{"compound": "Pt2NiCu3", "space_group": "C2/m", "system": "Pt-site Pd (Pd(Pt)), site fraction 1/12", "method": "r2SCAN", "DOS near EF (about ±0.4 eV) [states/eV per atom]": 0.651}
{"compound": "rhenium diboride (ReB2)", "space_group": "P6_3/mmc", "method": "r2SCAN", "DOS near EF (about ±0.4 eV) [states/eV per atom]": 0.351}
{"compound": "Au4In3SnSb4", "space_group": "Cm", "system": "neutral In vacancy (next to 4 Au, 3 Sb and 3 Sn), 36-atom cell", "method": "HSE06", "DOS near EF (about ±0.4 eV) [states/eV per atom]": 0.322}
{"compound": "Hf2Nb3AlN6", "space_group": "Amm2", "method": "r2SCAN", "DOS near EF (about ±0.4 eV) [states/eV per atom]": 0.301}